Simulation summary

[r²SCAN+U] MnOF2 (P21/c, monoclinic): atomic volume = 13.2 Å³/atom
[r²SCAN+rVV10] HgCdS2 (P3m1, trigonal): atomic volume = 25.3 Å³/atom
[r2SCAN meta-GGA] Sc2Hf2Zr (R-3m, rhombohedral): atomic volume = 23.4 Å³/atom
[r²SCAN+D3(BJ)] Ti2S3Te (P3m1, trigonal), under an applied pressure of 6 GPa: atomic volume = 18.7 Å³/atom